We ran HSE06 on the lead beryllium fluoride PbBeF4 in Pnma and found that its calculated smallest valence-to-conduction band separation at the same k-point is 6.82 eV.
We ran r2SCAN+rVV10 on the protactinium cobalt antimonide Pa3Co3Sb4 in I-43d and found that its calculated smallest valence-to-conduction band separation at the same k-point is 0.75 eV.
We ran HSE06 on C3N4 in I-42m and found that its calculated smallest valence-to-conduction band separation at the same k-point is 4.31 eV.
When 1T-HfS2 in P-3m1 is calculated with HSE06, the calculated smallest valence-to-conduction band separation at the same k-point is 2.78 eV.
We ran HSE06 on CaHf(PO4)2 in C2/m and found that its calculated smallest valence-to-conduction band separation at the same k-point is 6.24 eV and its ρ_calc is 4.26 g/cm3.
When Cs2CaBr4 in I4/mmm is calculated with HSE06, the calculated smallest valence-to-conduction band separation at the same k-point is 5.73 eV.
When the cesium palladium fluoride Cs3PdF5 in P4/mmm is calculated with HSE06, the calculated smallest valence-to-conduction band separation at the same k-point is 4.55 eV.
We ran r2SCAN+rVV10 on cubic NH4MnF3 in P-43m and found that its calculated smallest valence-to-conduction band separation at the same k-point is 3.27 eV.
When the cesium calcium tin chloride Cs2CaSnCl6 in Fm-3m is calculated with HSE06, the calculated smallest valence-to-conduction band separation at the same k-point is 4.46 eV.
We ran PBE on LiGaSeS in P21/c and found that its calculated smallest valence-to-conduction band separation at the same k-point is 1.76 eV.
When the lithium copper zirconium sulfide LiCuZrS3 in Cm is calculated with HSE06, the calculated smallest valence-to-conduction band separation at the same k-point is 2.31 eV.
When the potassium zinc iodide K2ZnI4 in P21 is calculated with r²SCAN, the calculated smallest valence-to-conduction band separation at the same k-point is 3.81 eV.